Computed values

C6H2B2Cl2Se4 (space group P-1), -1% biaxial strain in the (001) plane by rVV10 (remark: doubtful) => harmonic mean of the directional hole effective masses 2.578 m0
RaAgSF (space group P4/nmm) by r²SCAN => harmonic mean of the directional hole effective masses 0.820 m0